Simulation summary

When MgRh on ZnO(000-1) is calculated with r2SCAN with HSE06 band edges (remark: this method failed its lab check), the n-SBH is 0.20 eV and the p-SBH is 2.30 eV.
We ran r2SCAN with HSE06 band edges on the NbRh₃/Cd₂SeTe(001) metal-semiconductor junction (remark: this method failed its lab check) and found that its n-SBH is 0.13 eV and its p-SBH is 0.97 eV.
We ran r2SCAN+rVV10 with HSE06 band edges on a HoTl(110) (Pm3̄m) contact on SiO₂(110) (I4̄2d) (remark: this method failed a lab check: a barrier's change between two metals on one substrate; 4f levels left out) and found that its n-SBH is 2.31 eV and its p-SBH is 5.52 eV.
When the LuSi/6H-SiC(0001̄) metal-semiconductor junction is calculated with r2SCAN with HSE06 band edges (remark: this method failed its lab check), the n-SBH is 1.84 eV and the p-SBH is 1.07 eV.
We ran r2SCAN+rVV10 with HSE06 band edges on Rh(001) deposited on BN(0001) (layered boron nitride type) and found that its n-SBH is 3.10 eV.
We ran r2SCAN with HSE06 band edges on the NbIr₃/BAs(110) metal-semiconductor junction (remark: this method failed its lab check) and found that its n-SBH is 1.53 eV and its p-SBH is 0.24 eV.
We ran r2SCAN+rVV10 with HSE06 band edges on an Ir₂P(110) (Fm3̄m) contact on BP(110) (F4̄3m) (remark: this method failed a lab check: a barrier's change between two metals on one substrate) and found that its n-SBH is 0.96 eV and its p-SBH is 0.99 eV.
We ran r2SCAN+rVV10 with HSE06 band edges on Cu(111) deposited on fluorite-type SrF₂(110) and found that its n-SBH is 4.34 eV.
When a FePt(100) (P4/mmm) contact on LaAlO₃(101̄4) (R3̄c) is calculated with r2SCAN+rVV10 with HSE06 band edges (remark: this method failed a lab check: a barrier's change between two metals on one substrate), the n-SBH is 1.58 eV and the p-SBH is 3.67 eV.
We ran r2SCAN+rVV10 with HSE06 band edges on Re(0001) deposited on Zr-terminated orthorhombic perovskite-type CaZrO₃(010) and found that its n-SBH is 2.14 eV.
We ran r2SCAN+rVV10 with HSE06 band edges on Cu(001) on GeO2(110) (rutile structure) and found that its n-SBH is 1.16 eV.
We ran r2SCAN+rVV10 with HSE06 band edges on a Ti₅Si₄(001) (P4₁2₁2) contact on SnSe(010) (Cmcm) (remark: this method failed a lab check: a barrier's change between two metals on one substrate) and found that its n-SBH is -0.03 eV and its p-SBH is 0.52 eV.
When the GaN/amorphous Y₀.₈Ga₀.₂O₁.₅ interface is calculated with r2SCAN with hybrid band edges (remark: a learned potential made the glass; this method failed a lab check: barrier for electrons), the electron barrier height is 1.218 eV.
When the HfSiS–monolayer PtS₂ interface is calculated with r2SCAN+rVV10 with HSE06 band edges (remark: this method failed a lab check: a barrier's change between two contacts, against spectra), the n-SBH is 0.647 eV and the p-SBH is 2.00 eV.
When Zr2Ga on BeTe(001) is calculated with r2SCAN with HSE06 band edges (remark: this method failed its lab check), the n-SBH is 1.75 eV and the p-SBH is 0.66 eV.
When P63/mmc Hf2S(0001) on Pmn21 Cu2ZnSiS4(110) is calculated with r2SCAN+rVV10 with HSE06 band edges (remark: this method failed a lab check: a barrier's change between two metals on one substrate), the n-SBH is 1.71 eV and the p-SBH is 0.99 eV.
We ran r2SCAN+rVV10 with HSE06 band edges on the Os(101̄0)–monolayer GeSe interface (remark: the sheet didn't stay whole; this method failed a lab check: a barrier's change between two contacts, against spectra) and found that its n-SBH is 0.966 eV and its p-SBH is 0.904 eV.
We ran r2SCAN+rVV10 with HSE06 band edges on I4/mmm Y2BiO2(103) on P21/c Pb2O3(10-1) (remark: this method failed a lab check: a barrier's change between two metals on one substrate) and found that its n-SBH is 0.184 eV and its p-SBH is 1.80 eV.
When a Mn₂Au(001) (I4/mmm) contact on Mg₃P₂(110) (Ia3̄) is calculated with r2SCAN+rVV10 with HSE06 band edges (remark: this method failed a lab check: a barrier's change between two metals on one substrate), the n-SBH is 0.14 eV and the p-SBH is 2.09 eV.
We ran r2SCAN+rVV10 with HSE06 band edges on a Hf₅Te₄(110) (I4/m) contact on ZnO(112̄0) (P6₃mc) (remark: this method failed a lab check: a barrier's change between two metals on one substrate) and found that its n-SBH is -0.10 eV and its p-SBH is 2.62 eV.
When C54-TiSi₂(311)/Si(111) interface with Sc substituted for Ti (impurity sheet density 1.3×10¹⁴ cm⁻²) is calculated with HSE06 (remark: an idealized interface; the same calculation in r2SCAN failed its lab check), the Φ_Bn is 0.34 eV and the Schottky barrier height for holes is 0.81 eV.
When the ZrZn/GaN(101̄0) metal-semiconductor junction is calculated with r2SCAN with HSE06 band edges (remark: this method failed its lab check), the n-SBH is 0.78 eV and the p-SBH is 2.38 eV.
We ran r2SCAN with hybrid band edges on amorphous Sr0.8Dy0.2O1.1 on GaN (remark: a learned potential made the glass; this method failed a lab check: barrier for electrons; 4f levels left out) and found that its electron barrier height is 1.261 eV.
We ran r2SCAN+rVV10 with HSE06 band edges on a PdCoO₂(0001) (R3̄m) contact on YOF(0001) (R3̄m) (remark: this method failed a lab check: a barrier's change between two metals on one substrate) and found that its n-SBH is 2.81 eV and its p-SBH is 3.85 eV.